DFT results

Crystal, Symmetry, Theory, Result
monoclinic Ni2CoIrSi8, #8, SevenNet-0 (machine-learned potential), unit cell volume 331.6 Å³; number of formula units Z 2; volume per atom 13.82 Å³
monoclinic Ti2WTaC4, #12, GGA-PBEsol, unit cell volume 163.5 Å³; number of formula units Z 2